First-principles data

Compound & Symmetry & Theory & Remark & Magnetic moment per formula unit [μB] \\
\hline
Cu2Ge3O8 & C2/m & HLE16 & not the ground state & 2.00 \\
Mn3Co8Si5 & Pm-3m & r²SCAN & - & 17.00 \\